{"formula": "a-Ge36Si27Te37 (at.%)", "xc": "r²SCAN+rVV10", "remark": "a learned potential made the glass", "vibrational entropy at 300 K [k_B per atom]": 4.46, "ZPE [meV atom⁻¹]": 32.8}